First-principles data

1. WNbS2Se2 in Cm, monoclinic, phosphorus at the sulfur position (P_S) (site 3 of 4), sublattice concentration 1/8: HSE06+D3(BJ) (remark: doubtful: the cell isn't fully relaxed) DOS within ~0.4 eV of EF 0.278 states/eV per atom
2. Ba2Mg6Ag3 in P-62m: DFT (r2SCAN) Fermi-level DOS projected onto Ba 5d orbitals (per eV per Ba atom) 1.12, Fermi-level DOS projected onto Ag 4d orbitals (per eV per Ag atom) 0.029